Crystal, Space group, Method, Result
Bi1 Ca1 Fe1 O5, No. 14, r²SCAN+U, average QTAIM atomic volume of Ca 12.8 Å^3; average QTAIM atomic volume of Bi 13.7 Å^3; average QTAIM atomic volume of Fe 9.4 Å^3; average QTAIM atomic volume of O 17.2 Å^3
Sm1 Tl3, No. 221, DFT (r2SCAN), average QTAIM atomic volume of Sm 21.0 Å^3; average QTAIM atomic volume of Tl 29.0 Å^3
In1 Ir2 Mg2 Rh1 Y3, No. 38, DFT (r2SCAN), average QTAIM atomic volume of Y 15.7 Å^3; average QTAIM atomic volume of Mg 6.9 Å^3; average QTAIM atomic volume of Rh 34.0 Å^3; average QTAIM atomic volume of Ir 34.9 Å^3; average QTAIM atomic volume of In 21.8 Å^3
MgAuGa3, P21/m, DFT (r2SCAN), average QTAIM atomic volume of Mg 6.7 Å^3; average QTAIM atomic volume of Au 28.4 Å^3; average QTAIM atomic volume of Ga 18.2 Å^3
Ag1 Ba2 Te5 Zr1, No. 36, r²SCAN+rVV10, average QTAIM atomic volume of Ag 22.9 Å^3; average QTAIM atomic volume of Ba 27.7 Å^3; average QTAIM atomic volume of Zr 15.8 Å^3; average QTAIM atomic volume of Te 41.3 Å^3
C14H18BrNO3, No. 2, r²SCAN+rVV10, average QTAIM atomic volume of C 9.2 Å^3; average QTAIM atomic volume of H 6.4 Å^3; average QTAIM atomic volume of O 16.6 Å^3; average QTAIM atomic volume of N 13.2 Å^3; average QTAIM atomic volume of Br 35.7 Å^3
Co2 S1 Se1, No. 3, r²SCAN+rVV10, average QTAIM atomic volume of Co 11.5 Å^3; average QTAIM atomic volume of Se 25.0 Å^3; average QTAIM atomic volume of S 22.0 Å^3
Ni1 Sb1 Y1, No. 186, DFT (r2SCAN), average QTAIM atomic volume of Y 15.4 Å^3; average QTAIM atomic volume of Ni 17.1 Å^3; average QTAIM atomic volume of Sb 28.8 Å^3
Gd2V2O7, P-1, r²SCAN+U, average QTAIM atomic volume of Gd 14.6 Å^3; average QTAIM atomic volume of V 8.0 Å^3; average QTAIM atomic volume of O 14.0 Å^3
ZrAu6In, Pmm2, DFT (r2SCAN), average QTAIM atomic volume of Zr 13.0 Å^3; average QTAIM atomic volume of Au 19.7 Å^3; average QTAIM atomic volume of In 15.1 Å^3
Ge1 Sb6 Ti10, No. 162, DFT (r2SCAN), average QTAIM atomic volume of Ti 12.2 Å^3; average QTAIM atomic volume of Ge 22.7 Å^3; average QTAIM atomic volume of Sb 27.9 Å^3
Li4 Lu2 O5, No. 65, DFT (r2SCAN), average QTAIM atomic volume of Li 3.7 Å^3; average QTAIM atomic volume of Lu 11.4 Å^3; average QTAIM atomic volume of O 18.1 Å^3
C13H9N3O2, P21, r²SCAN+rVV10, average QTAIM atomic volume of C 10.5 Å^3; average QTAIM atomic volume of H 6.1 Å^3; average QTAIM atomic volume of O 15.6 Å^3; average QTAIM atomic volume of N 10.6 Å^3
C4H9CuNO3, No. 14, r²SCAN+rVV10, average QTAIM atomic volume of N 11.8 Å^3; average QTAIM atomic volume of H 5.6 Å^3; average QTAIM atomic volume of Cu 10.8 Å^3; average QTAIM atomic volume of C 7.2 Å^3; average QTAIM atomic volume of O 14.9 Å^3
Co1 F6 Rb2 Zn1, No. 225, r²SCAN+U, average QTAIM atomic volume of Rb 21.5 Å^3; average QTAIM atomic volume of Zn 8.5 Å^3; average QTAIM atomic volume of Co 9.2 Å^3; average QTAIM atomic volume of F 13.1 Å^3
Fe3 Mg3 O8, No. 166, r²SCAN+U, average QTAIM atomic volume of Mg 4.4 Å^3; average QTAIM atomic volume of Fe 8.7 Å^3; average QTAIM atomic volume of O 13.3 Å^3
Ag1 Al1 Ca2, No. 11, DFT (r2SCAN), average QTAIM atomic volume of Ca 16.9 Å^3; average QTAIM atomic volume of Ag 40.9 Å^3; average QTAIM atomic volume of Al 37.0 Å^3
Pd1 S3 Se2 Y6, No. 12, DFT (r2SCAN), average QTAIM atomic volume of Y 15.6 Å^3; average QTAIM atomic volume of Pd 32.9 Å^3; average QTAIM atomic volume of Se 30.9 Å^3; average QTAIM atomic volume of S 27.7 Å^3
Na3EuBr6, R3, r²SCAN+rVV10, average QTAIM atomic volume of Na 9.6 Å^3; average QTAIM atomic volume of Eu 18.2 Å^3; average QTAIM atomic volume of Br 42.5 Å^3
Al1 Ba2 Lu1 Se5, No. 2, r²SCAN+rVV10, average QTAIM atomic volume of Ba 26.9 Å^3; average QTAIM atomic volume of Lu 15.0 Å^3; average QTAIM atomic volume of Al 5.8 Å^3; average QTAIM atomic volume of Se 36.7 Å^3
C10H16Cl4Se, C2/c, r²SCAN+rVV10, average QTAIM atomic volume of C 8.1 Å^3; average QTAIM atomic volume of H 6.1 Å^3; average QTAIM atomic volume of Se 18.3 Å^3; average QTAIM atomic volume of Cl 30.8 Å^3
Y1 Zn1 Zr1, No. 63, DFT (r2SCAN), average QTAIM atomic volume of Y 17.4 Å^3; average QTAIM atomic volume of Zr 25.5 Å^3; average QTAIM atomic volume of Zn 25.2 Å^3
Bi2 Mg8 Sn1, No. 12, DFT (r2SCAN), average QTAIM atomic volume of Mg 12.8 Å^3; average QTAIM atomic volume of Sn 56.0 Å^3; average QTAIM atomic volume of Bi 53.3 Å^3
Au1 La1 Y1, No. 129, DFT (r2SCAN), average QTAIM atomic volume of La 29.6 Å^3; average QTAIM atomic volume of Y 17.6 Å^3; average QTAIM atomic volume of Au 42.0 Å^3